r2SCAN run on Sr2ZrSnO6 (Fm-3m) finished: energy spacing of the two uppermost valence bands = 0.00 eV